{"compound": "NaSnH", "space_group": "P2₁/m, No. 11", "method": "PBEsol+SOC", "V/N [Å³/atom]": 20.9}
{"compound": "Ag2CO3", "space_group": "P21/m", "system": "C and O on each other's sites, charge: 0", "method": "r2SCAN", "remark": "ends as another defect, in which an exchanged atom lies far from the site that it was given", "formation energy of a close antisite pair [eV]": 12.00}
{"compound": "CsCaTaS₄", "space_group": "P2₁/m, No. 11", "method": "r2SCAN+rVV10", "shortest Ta–S bond length [Å]": 2.25, "shortest Ca–S bond length [Å]": 2.86, "shortest Cs–S bond length [Å]": 3.40}
{"compound": "BaSr₂MnSe₄", "space_group": "Cmcm, No. 63", "method": "r2SCAN+rVV10 shifted to the HSE06 gap", "na(589 nm)": 2.38, "nb(589 nm)": 2.36, "refractive index along the c axis at 589 nm": 2.35}